## Sb2Ni2Al2O9 (space group Pbam)
r2SCAN results
remark: another spin order may be lower
magnetic moment: 3.33 μB/formula unit

## CaAu3Ge (space group P4/nmm)
r2SCAN+rVV10 results
magnetic moment: 0.00 μB/formula unit

## skutterudite CeOs4P12
HSE06+D3 results
remark: in its own antiferromagnetic order
magnetic moment: 0.00 μB/formula unit

## orthorhombic Ba2La4CuPtO10 (space group Cmmm)
r2SCAN+U results
magnetic moment: 1.00 μB/formula unit

## hexagonal LiP3H2 (space group P6122)
r2SCAN results
magnetic moment: 0.00 μB/formula unit

## rhombohedral GaSnO3 (space group R-3)
r2SCAN results
magnetic moment: 0.00 μB/formula unit

## Mn5SiO12 (space group Cmmm)
r2SCAN+U results
magnetic moment: 0.00 μB/formula unit

## tetragonal HfNi10ZnAl8 (space group I4/m)
r2SCAN results
magnetic moment: 0.00 μB/formula unit

## orthorhombic LiGdSiTe4 (space group Pnma)
r2SCAN results
remark: the magnetic order is undecided
magnetic moment: 0.00 μB/formula unit

## rhombohedral Na2Si(BO3)2 (space group R-3)
r2SCAN+rVV10 results
magnetic moment: 0.00 μB/formula unit

## monoclinic CuReO4 (copper(I) perrhenate) (space group Cc)
r2SCAN results
magnetic moment: 0.00 μB/formula unit

## monoclinic MnV2O6 (manganese metavanadate) (space group C2/c)
PBE+U results
magnetic moment: 5.00 μB/formula unit